Calculated properties

Crystal	Symmetry	Functional	Remark	Magnetic moment [μB per formula unit]
Ir2RhCo3	No. 156	hybrid DFT (HSE06)	another spin order may be lower	6.59
Co3AgCu2	No. 156	DFT (PBEsol)	another spin order may be lower	4.81
CaFeO2Br	No. 12	hybrid DFT (HSE06)	other calculations of this phase find no net moment	5.00
MgBe2S3	Cc	hybrid DFT (HSE06)	-	0.00
SrIr2Si2	No. 139	DFT (r2SCAN)	-	0.00
Bi24IrTe23Se24	No. 8	r²SCAN+rVV10	-	0.00
lanthanum ferrite (LaFeO3)	No. 221	DFT (PBEsol)	another spin order may be lower	2.72
Pt2Co3Ni3	No. 12	DFT (r2SCAN)	doubtful; another spin order may be lower	8.69
KGeH3	R3m	DFT (r2SCAN)	-	0.00
molybdenum disulfide (MoS2)	No. 194	DFT (PBE)	-	0.00
Pd5HgIn4	No. 166	DFT (PBEsol)	-	0.00
Zr3BiTe	No. 129	DFT (r2SCAN)	-	0.00